Simulation summary

Crystal	Space group	Theory	Result
ordered Ba1.5Ca0.5Mg	P4/mmm, tetragonal	DFT-HSE06	volume of the unit cell (6 atoms) 279.9 Å³; volume per atom 46.64 Å³
CdNiAlO4	C2/c	r2SCAN+U	volume of the unit cell (28 atoms) 299.9 Å³
AlInGa10P8As4	Cm, monoclinic	SevenNet-0 (machine-learned potential)	unit cell volume (Z = 2) 1062 Å³
rock-salt sodium iodide	-	DFT-PBEsol	volume of the unit cell (Z = 4) 264.2 Å³; volume per atom 33.03 Å³
CuScSnS3	Cmcm, orthorhombic	DFT-r2SCAN	cell volume 466.6 Å³; number of formula units Z 4
Cu3AgBr4	P-43m	DFT-PBEsol	cell volume 187.5 Å³; number of formula units Z 1
NbV8Mo	C2/m, monoclinic	DFT-PBEsol	volume of the conventional unit cell (Z = 2) 272.9 Å³
Ca2CuGa2P3	P-6m2	DFT-r2SCAN	unit-cell volume (8 atoms) 160.8 Å³
Sn3GeS2Se6	P-3m1, trigonal	PBE+D3(BJ)	conventional cell volume 287.3 Å³; number of formula units Z 1
K2HfF6	Fm-3m	DFT (LDA)	volume of the conventional unit cell 545.1 Å³; number of atoms in the cell 36
AgCuZnSiTeS3	P1, triclinic	DFT-r2SCAN	unit cell volume (Z = 1) 170.2 Å³; volume per atom 21.27 Å³
ZrW3Zn	P4/nmm, tetragonal	DFT-r2SCAN	unit cell volume 506.7 Å³; number of formula units Z 6